First-principles data

[MACE-MPA-0 (machine-learned potential)] calcite-type AlBO3: unit cell volume (hexagonal axes) = 247.5 Å³, number of atoms in the cell = 30
[PBEsol+D3] BeSrSi2As4 (I-4) (remark: doubtful: it relaxed to a cell whose proportions differ from the given one's by over 8%): unit cell volume (16 atoms) = 341.6 Å³
[rev-vdW-DF2] WP2 (Cmce): cell volume (12 atoms) = 185.5 Å³, volume per atom = 15.46 Å³
[PET-OMat-S (machine-learned potential)] ZnPb4S2Te3 (Cm): cell volume = 656.3 Å³, number of atoms in the cell = 20, volume per atom = 32.81 Å³
[r²SCAN] Na2Mg2AsP (P4mm): cell volume V = 132.4 Å³, number of atoms in the cell = 6
[PBEsol] Nb2Hf (Cmcm): unit cell volume (Z = 4) = 225.0 Å³
[PBEsol] CdZn2Mg3Te6 (Cm): cell volume V = 758.4 Å³, number of formula units Z = 2
[r²SCAN] ScTc2SiC (Cmcm): unit cell volume = 279.6 Å³, number of formula units Z = 4
[HSEsol] Al8NiNb2 (P4/mmm): unit cell volume = 167.0 Å³, number of atoms in the cell = 11
[SCAN+rVV10] AlGa3NP3 (Pmm2): unit cell volume = 141.4 Å³, number of formula units Z = 1
[r²SCAN] WMoC (P-3m1): conventional cell volume = 75.02 Å³, number of formula units Z = 2
[r²SCAN] Sr3RhC3N3 (P63/m): unit cell volume (Z = 2) = 370.8 Å³